C10H8B2F2 [P-1] by the Bethe-Salpeter equation (on r²SCAN's bands) => lowest singlet exciton binding energy from the Bethe–Salpeter equation 0.705 eV, E(first bright exciton) − E(S1) 0.000 meV, energy of the first non-dark singlet exciton relative to the lowest singlet 0.000 meV, first bright exciton's total oscillator strength 2.20 per nm³, oscillator strength of the first bright exciton along its strongest polarization direction 6.6 per nm³
Ti3Ca2O8 [C2/m, No. 12], gap: HSE06 by the Bethe-Salpeter equation (on r²SCAN's bands) => lowest singlet exciton binding energy from the Bethe–Salpeter equation 0.930 eV, first bright exciton's total oscillator strength 0.39 per nm³, oscillator strength of the first bright exciton along its strongest polarization direction 1.2 per nm³, E(S1) − E(T1) 105.7 meV
calcite-type ScBO3, gap: G0W0 by the Bethe-Salpeter equation (on r²SCAN's bands) => lowest singlet exciton binding energy from the Bethe–Salpeter equation 1.054 eV, E(first bright exciton) − E(S1) 0.000 meV, energy of the first non-dark singlet exciton relative to the lowest singlet 0.000 meV, first bright exciton's total oscillator strength 0.62 per nm³, oscillator strength of the first bright exciton along its strongest polarization direction 1.9 per nm³, E(S1) − E(T1) 57.4 meV
cristobalite-type BAsO4 [I-4] by the Bethe-Salpeter equation (on r²SCAN's bands) => lowest singlet exciton binding energy from the Bethe–Salpeter equation 1.704 eV, E(S1) − E(T1) 585.2 meV, oscillator strength of the first bright exciton along its strongest polarization direction 0.5 per nm³, first bright exciton's total oscillator strength 0.35 per nm³, energy of the first non-dark singlet exciton relative to the lowest singlet 0.000 meV, E(first bright exciton) − E(S1) 0.000 meV
SnO5Se [C2/c, No. 15], gap: G0W0 by the Bethe-Salpeter equation (on r²SCAN's bands) => lowest singlet exciton binding energy from the Bethe–Salpeter equation 0.578 eV, E(first bright exciton) − E(S1) 356 meV, energy of the first non-dark singlet exciton relative to the lowest singlet 356 meV, first bright exciton's total oscillator strength 0.64 per nm³, oscillator strength of the first bright exciton along its strongest polarization direction 1.9 per nm³, E(S1) − E(T1) 157.0 meV
ZrHI3 [Ima2, No. 46] by the Bethe-Salpeter equation (on r²SCAN's bands) => lowest singlet exciton binding energy from the Bethe–Salpeter equation 0.599 eV, E(S1) − E(T1) 234.4 meV, oscillator strength of the first bright exciton along its strongest polarization direction 0.8 per nm³, first bright exciton's total oscillator strength 0.26 per nm³, energy of the first non-dark singlet exciton relative to the lowest singlet 9 meV, E(first bright exciton) − E(S1) 163 meV
GeTe2Se2S6O18F6 [P-1, No. 2] by the Bethe-Salpeter equation (on r²SCAN's bands) => lowest singlet exciton binding energy from the Bethe–Salpeter equation 1.469 eV, E(S1) − E(T1) 1566.8 meV, oscillator strength of the first bright exciton along its strongest polarization direction 0.6 per nm³, first bright exciton's total oscillator strength 0.21 per nm³